Simulation summary

| Compound | Symmetry | Theory | Remark | Result |
|---|---|---|---|---|
| matlockite (PbFCl) | P4/nmm | DFT-PBEsol | - | conventional cell volume (6 atoms) 119.1 Å³ |
| CsSbSe2 | P21/c | r2SCAN+D3 | - | conventional cell volume 567.7 Å³; number of atoms in the cell 16; volume per atom 35.48 Å³ |
| Ti$_2$AuCu | P4mm | DFT-PBE | - | conventional cell volume 63.24 Å³; number of atoms in the cell 4 |
| SnPtTe$_4$ | Imma | SCAN | - | conventional cell volume 753.1 Å³; number of atoms in the cell 24 |
| Zn$_7$Se$_2$Te$_5$ | R3m | PET-OMat-S (machine-learned potential) | - | conventional cell volume (hexagonal axes, 42 atoms) 1170 Å³; volume per atom 27.85 Å³ |
| CaMg$_2$Zn$_3$ | P4/mmm | DFT-PBEsol | - | conventional cell volume 115.2 Å³; number of atoms in the cell 6 |
| BeMoN2 | P63mc | r2SCAN+rVV10 | - | conventional cell volume 70.00 Å³; number of formula units Z 2 |
| lutetium monosilicide | Cmcm | SCAN | - | conventional cell volume (8 atoms) 156.4 Å³ |
| Tl$_2$CdSnSe$_4$ | I-42m | r2SCAN+D4 | - | conventional cell volume 466.2 Å³; number of atoms in the cell 16 |
| Cs$_2$LaIO$_6$ | P6$_3$mc | r2SCAN+rVV10 | - | conventional cell volume 369.8 Å³; number of formula units Z 2 |
| beryllium | P6$_3$/mmc | PBE0 | - | conventional cell volume 15.74 Å³; number of atoms in the cell 2 |
| PbSnSeTe | R3m | DFT-PBE | - | conventional cell volume (hexagonal axes) 383.5 Å³; number of atoms in the cell 12; volume per atom 31.96 Å³ |
| CaCu$_3$Sn$_2$ | C2/m | DFT-r2SCAN | - | conventional cell volume (24 atoms) 480.0 Å³ |
| Ca$_2$LiGe$_3$Al$_4$ | P-4m2 | DFT-PBEsol | - | conventional cell volume (10 atoms) 197.0 Å³ |
| RhNiCuAl | P4mm | MACE-MPA-0 (machine-learned potential) | doubtful: it relaxed to a cell whose proportions differ from the given one's by over 8% | conventional cell volume 50.87 Å³; number of formula units Z 1 |
| ZrGe | Cmcm | PET-MAD-S 1.6 (machine-learned potential) | - | conventional cell volume 151.6 Å³; number of formula units Z 4 |